Compound	Space group	Functional	Plasma frequency [eV]	Rms Fermi velocity [×10⁵ m/s]	Resistivity times mean free path [×10⁻¹⁶ Ω m²]	Lowest plasma frequency [eV]	Highest plasma frequency [eV]	Resistivity times mean free path along best axis [×10⁻¹⁶ Ω m²]
La6C2NSe3	C2/m, No. 12	r²SCAN	2.68	5.42	37.7	2.46	2.84	34.0
Y3Mg2	R-3c	r²SCAN	2.86	3.10	20.4	2.34	3.69	13.6
Y5InSn2	I4/mcm, No. 140	r²SCAN	1.61	2.42	51.7	1.53	1.65	49.3
La2NiGa	P2_1/m, No. 11	r²SCAN	2.60	2.76	21.9	2.11	2.85	17.5